Within r2SCAN+rVV10, C26H30N8NiS4 (P-1) is found to have a unit-cell volume (Z = 1) of 701.7 Å³ and a volume per atom of 10.17 Å³.
BiInO3 (Cm) was studied in MACE-MPA-0 (machine-learned potential), where its unit-cell volume equals 171.3 Å³, its number of formula units Z equals 2 and its volume per atom equals 17.13 Å³.
TiSi2O6 (C2/c) was studied in r2SCAN+rVV10, where its unit-cell volume equals 477.4 Å³, its number of atoms in the cell equals 36 and its volume per atom equals 13.26 Å³.
PdTeSe (P3m1, no. 156) was studied in PBEsol, where its unit-cell volume (3 atoms) equals 64.24 Å³.
Within r2SCAN, CrMn2Rh (P4/mmm, no. 123) is found to have a unit-cell volume of 56.28 Å³ and a number of formula units Z of 1.
Lu2GeO5 (C2/c, no. 15) was studied in r2SCAN, where its unit-cell volume (Z = 8) equals 864.0 Å³.
CsGaI4 (I41/a, no. 88) was studied in r2SCAN+rVV10, where its unit-cell volume (24 atoms) equals 1126 Å³.
Pb4Sn2SeSTe4 (C2, no. 5) was studied in PBE0, where its unit-cell volume (24 atoms) equals 760.2 Å³.
Within HSE06, Al4GeO8 (C2/m, no. 12) is found to have a unit-cell volume of 256.4 Å³, a number of atoms in the cell of 26 and a volume per atom of 9.860 Å³.
Sn3N4 (R-3m, no. 166) was studied in LDA, where its unit-cell volume (hexagonal axes, 21 atoms) equals 263.6 Å³ and its volume per atom equals 12.55 Å³.
NbMnNi2 (Fm-3m, no. 225) was studied in r2SCAN, where its unit-cell volume equals 214.6 Å³ and its number of atoms in the cell equals 16.
Within PET-OMat-S (machine-learned potential), C15 ZrV2 (Fd-3m, no. 227) is found to have a unit-cell volume (24 atoms) of 396.8 Å³.